First-principles data

Crystal & Space group & System & Method & Largest Sn–ligand distance in the first coordination shell [Å] & Mean transverse normal strain [%] \\
\hline
orthorhombic ordered Sn$_{0.5}$Ge$_{0.25}$Si$_{0.25}$ & Pmm2 & uniaxial strain ∥ [010]: -2.25% & r2SCAN & 2.771 & 0.509 \\